First-principles data

compound	symmetry	method	remark	result
LiCdPO₄	Pna2₁	r2SCAN	signs depend on the cell's orientation	bare electronic contribution to r23 -0.05 pm/V; bare electronic contribution to r13 -0.01 pm/V; bare electronic contribution to r42 -0.04 pm/V; bare electronic contribution to r33 0.04 pm/V; bare electronic contribution to r51 -0.01 pm/V
Hf6ZrTiN2	I4/mmm	PBEsol	-	volume per atom 17.5 Å³/atom